Computed values

Crystal, Symmetry, Theory, Result
Cd2 Ge1 O4, "Cmcm, #63", r2SCAN+rVV10, unit cell volume (28 atoms) 369.6 Å³
rubidium zinc scandium sulfide RbZn3ScS5, "R3m, #160", HSEsol, "unit cell volume (hexagonal axes, Z = 3) 631.2 Å³"